Computed values

* CuAgCo2 (Pmma): r²SCAN (remark: another spin order may be lower) total magnetization 3.63 μB per formula unit
* Sr2BeCrN4 (Cmc21): r²SCAN magnetic moment 0.00 μB/formula unit
* Mn2NiSi (I4/mmm): WC (remark: another spin order may be lower) net magnetic moment per f.u. 3.09 μ_B
* PdAgNa5F8 (Immm): r²SCAN total magnetic moment 0.00 μB per formula unit
* FeCaB3O7 (Cmme): r²SCAN net moment per formula unit 0.00 μB
* Sc2PtS4 (R-3m): r²SCAN+rVV10 (remark: the magnetic order is undecided) total magnetic moment per formula unit 1.97 μB
* C17H11CoN3O4 (Pc): r²SCAN+rVV10 magnetic moment 3.00 μB per formula unit
* LaPt3As (P4/nmm): r²SCAN magnetic moment 0.00 μB per formula unit
* Ga3Ho (P63/mmc): r²SCAN+rVV10 (remark: 4f moments left out) magnetic moment per formula unit 0.00 μB
* VTiZrS6 (Cm): HSE06+D3(BJ) (remark: another spin order may be lower) magnetic moment per formula unit 1.00 μB
* α-ScO2H: r²SCAN magnetic moment 0.00 μB per formula unit
* KMoCl4 (Cmc21): r²SCAN+U+rVV10 total spin moment 0.00 μB/formula unit
* Ni2MoZrGe4 (P4mm): PBEsol+SOC total magnetic moment 0.18 μB per formula unit
* GaNi2Pd (P4/mmm): HSE06 (remark: doubtful: it relaxed to a cell whose proportions differ from the given one's by over 8%) magnetic moment 1.37 μB/formula unit
* CaMnF6 (Fm-3m): PBEsol (remark: other calculations of this phase find no net moment) total spin moment per formula unit 3.00 μB
* FeCeCaN3 (P21/m): r²SCAN net magnetic moment 0.00 μB/formula unit